First-principles data

Within r2SCAN+rVV10, Sr₂Au₂Sb (C2/m) is found to have a wavelength of the reflectance dip of 550 nm and a reflectance at the dip of 41 %.

BeZn₂CdTe₄ (P-42m) was studied in HSE06, where its theoretical band gap equals 2.28 eV.

Within r2SCAN, LuMnSi (Pnma) is found to have a TDDFT absorption depth at 30.4 nm of 14.3 nm, a TDDFT absorption depth at 58.4 nm of 38.4 nm, a R(30.4 nm) from TDDFT of 1.05 % and a R(58.4 nm) from TDDFT of 3.76 %.

Within LDA, Sn3PtS3Se5 (P3m1) is found to have a theoretical smallest direct gap of 0.941 eV.

YbTe (Fm-3m) was studied in LAK (remark: the same as without the splitting, since it is a metal in LAK), where its highest zone-center phonon frequency with LO-TO splitting equals 107 cm^-1. As measured, it has a zone-centre LO phonon of 145 cm⁻¹ (IR).

Within MVS, Co₂AuSn (P4/mmm) ((100) plane strained biaxially by +2%) is found to have a net spin moment of 0.67 Bohr magnetons per atom.

Within r2SCAN, Tb2Ru3Ge5 (Ibam) is found to have a formation energy of -0.69 eV/atom.

CsLi₂SeBr (I4mm) was studied in HSE06, where its theoretical band gap equals 4.22 eV.

Cu₂SnSb (R-3m) was studied in PBEsol, where its electronic DOS in a window of about ±0.2 eV centered on the Fermi energy equals 0.445 states/eV per atom, its average Fermi velocity equals 10.49 10⁵ m/s, its elastic tensor component C11 equals 119.2 GPa, its elastic tensor component C12 equals 61.65 GPa, its elastic tensor component C13 equals 77.82 GPa and its elastic tensor component C33 equals 85.63 GPa.

Within r2SCAN+rVV10, a-Si₃₃Se₆₇ (remark: a learned potential made the glass; its conductivities tend to be high) is found to have a 300 K min. thermal conductivity (Cahill-Pohl) of 0.25 W/mK, a Cahill-Pohl minimum thermal conductivity at high temperature of 0.26 W/mK, a longitudinal elastic wave speed of 2.24 km s⁻¹ and a shear wave velocity of 1.19 km s⁻¹.

Within r2SCAN shifted to the HSE06 gap, SnGe₂O₆ (C2/c) is found to have a direct absorption onset at α = 1 μm⁻¹ of 4.57 eV, a theoretical optical absorption onset relative to Eg of 0.35 eV, a direct absorption onset at α = 10 μm⁻¹ of 5.47 eV, a direct optical absorption coefficient α at λ = 589 nm of 0.00 per μm and an ideal solar cell efficiency for a 0.5 μm thick absorber with direct absorption only of 0.0 %.

Heusler Co₂FeSn was studied in RPA@PBEsol (remark: doubtful: it includes the strain energy of another functional's geometry), where its formation energy equals -0.10 eV/atom.

Within r2SCAN, Ta2ZnGa2Al3 (P-4m2) is found to have a shear modulus G of 105 GPa and an E-modulus of 252 GPa.

Tl2Si2O7 (C2/m) was studied in HSE06, where its theoretical band gap equals 2.59 eV.

Within r2SCAN+U, TlAgPuCl₆ (P-31c) is found to have an average Bader charge of Tl of 0.82 e, an average Bader charge of Ag of 0.65 e, an average Bader charge of Pu of 2.30 e and an average Bader charge of Cl of -0.63 e.

Within r2SCAN, Ba₃Bi₂O₇ (I4/mmm) ((001) plane strained biaxially by +1%) is found to have an electronic DOS in a window of about ±0.4 eV centered on the Fermi energy of 0.135 states/eV per atom, an E_strain of 2.017 meV/atom and a mean in-plane stress σ∥ (positive = tensile) of 1.914 GPa.